Simulation summary

GaN (space group P-6m2) by rVV10 => volume of the conventional unit cell 56.75 Å³, number of formula units Z 2, volume per atom 14.19 Å³
HfSiO₄ (space group F4̄3m, #216) by DFT-PBEsol => unit-cell volume (Z = 4) 560.8 Å³
RhPt2Pd (space group P4/mmm) by r2SCAN-L => cell volume (4 atoms) 60.65 Å³, volume per atom 15.16 Å³
NbBiAlLiO₆ (space group Pm, #6) by MACE-MPA-0+D3(BJ) (machine-learned potential) => unit cell volume 121.9 Å³, number of atoms in the cell 10
Sn₂Ge₇Si (space group P1, #1) by HSE03 => volume of the conventional unit cell 249.1 Å³, number of formula units Z 1, volume per atom 24.91 Å³
MnFe2AlC (space group C2/m) by DFT-r2SCAN => unit cell volume 115.3 Å³, number of atoms in the cell 10
Ga₆PAs₃Sb₂ (space group P3m1, #156) by DFT-r2SCAN => cell volume (Z = 1) 242.3 Å³, volume per atom 20.19 Å³
Hf₂Si₂PI (space group P4mm, #99) by PET-OMat-S (machine-learned potential) => cell volume V 116.8 Å³, number of formula units Z 1, volume per atom 19.46 Å³
Na2MnNpCl8 (space group P2/m) by r2SCAN+U+rVV10 => conventional cell volume 309.2 Å³, number of atoms in the cell 12
intermetallic MgSc₂In (space group Cmcm, #63) by DFT-PBEsol => unit cell volume 348.1 Å³, number of formula units Z 4
C8H10N2O6 (space group P1) by PET-MAD-S 1.6+D3(BJ) (machine-learned potential) => unit cell volume 234.5 Å³, number of formula units Z 1
barium calcium fluoride BaCaF₄ (space group R3̄m, #166) by DFT-PBE => cell volume V (hexagonal axes) 310.4 Å³, number of formula units Z 3, volume per atom 17.24 Å³